Ag$_2$SiTe$_2$Se (space group Cmc2$_1$) was studied in DFT (r2SCAN) (remark: signs depend on the cell's orientation), where its second-harmonic coefficient (d31) equals -135 pm/V, its second-harmonic coefficient (d33) equals 94.5 pm/V and its second-harmonic coefficient (d32) equals -89.9 pm/V. Y$_6$Al$_2$SiS$_{14}$ (space group P3) was studied in DFT (r2SCAN) (remark: signs depend on the cell's orientation), where its second-harmonic coefficient (d33) equals 6.63 pm/V, its second-harmonic coefficient (d11) equals 1.87 pm/V, its second-harmonic coefficient (d31) equals -1.51 pm/V and its second-harmonic coefficient (d22) equals 0.95 pm/V. Within DFT (r2SCAN), WO$_2$(SeO$_3$) (space group Cc) (remark: signs depend on the cell's orientation) is found to have a second-harmonic coefficient (d11) of -17.6 pm/V, a second-harmonic coefficient (d13) of -9.06 pm/V, a second-harmonic coefficient (d33) of 1.76 pm/V, a second-harmonic coefficient (d31) of -1.43 pm/V, a second-harmonic coefficient (d12) of -0.76 pm/V and a second-harmonic coefficient (d32) of -0.42 pm/V. Within DFT (r2SCAN), IrAsS (space group Pca21) (remark: signs depend on the cell's orientation) is found to have a second-harmonic coefficient (d32) of -6.20 pm/V, a second-harmonic coefficient (d33) of -4.72 pm/V and a second-harmonic coefficient (d31) of -0.01 pm/V.